Crystal & Symmetry & Functional & Cell volume (18 atoms) [Å³] \\
\hline
As4S5 & P21/m & rVV10 & 458.1 \\